Calculated properties

When the scandium vanadium oxide ScV2O4 (space group R3m, rhombohedral) is calculated with r²SCAN, the formation enthalpy is -2.93 eV/atom.

We ran r²SCAN+rVV10 on Cs2NaYSb2 (space group Ibam) and found that its formation enthalpy is -0.89 eV/atom.